LuAgO in P4/nmm; DFT (PBEsol); unit cell volume (6 atoms) 101.7 Å³
tetragonal HfAuCu in P4/nmm, #129; PET-OMat-S (machine-learned potential); unit cell volume (6 atoms) 102.5 Å³
tetragonal CZTSe (Cu2ZnSnSe4) in I-42m, #121; DFT (PBEsol); unit cell volume (16 atoms) 363.4 Å³; volume per atom 22.71 Å³
tetragonal TaMoN in P4/nmm, #129; DFT-LDA; unit cell volume (6 atoms) 71.52 Å³